Simulation summary

crystal & space group & system & method & result \\
\hline
EuAmV$_{2}$O$_{8}$ & I$\bar{4}$m2 & - & r2SCAN & resistivity times mean free path along worst axis 314 ×10⁻¹⁶ Ω m²; spin polarisation of current 100 % \\
ordered In$_{0.6}$Al$_{0.4}$P$_{0.4}$As$_{0.6}$ & Imm2 & - & PBEsol & bulk modulus 67 GPa \\
ordered Cs$_{2}$AgP$_{0.5}$As$_{0.5}$ & Amm2 & (100)-plane biaxial strain: +1.6% & PET-MAD-S 1.6 (machine-learned potential) & volume 36.6 Å³/atom \\
GaS & Fm$\bar{3}$m & - & r2SCAN & density of states within about 0.2 eV of the Fermi level 0.406 states/eV per atom; mean Fermi velocity 8.693 10⁵ m/s \\
Li$_{2}$PaTe$_{3}$ & C2/m & - & r2SCAN+rVV10 & band centre from the valence band top (filled shells, Te 5p) -2.48 eV \\
Sr$_{2}$MgAg$_{3}$Al$_{4}$ & P$\bar{4}$m2 & - & r2SCAN & permittivity at 633 nm (ε1) -13; permittivity at 633 nm (ε2) 12 \\
LiFeInF6 & P42nm & - & r2SCAN+U & electron density of states mass 0.60 m_e; effective density of conduction states at 300 K 1.2e+19 per cm³; distance to the next conduction band of its spin 1.15 eV; hole density of states mass 31 m_e; effective density of valence states at 300 K 4.3e+21 per cm³; distance to the next valence band of its spin 0.00 eV \\
ordered In$_{0.25}$Ga$_{0.25}$Al$_{0.5}$P$_{0.5}$Sb$_{0.25}$As$_{0.25}$ & Cm & - & r2SCAN & volume 24.3 Å³/atom \\